First-principles data

Calculations on VIr in Pmma, No. 51 with vdW-DF3-opt1 yield a unit cell volume (Z = 2) of 54.30 Å³ and a volume per atom of 13.58 Å³.
Calculations on Na5Li4Ta3S12 in I-42m with r²SCAN yield a unit cell volume of 1193 Å³, a number of atoms in the cell of 48 and a volume per atom of 24.86 Å³.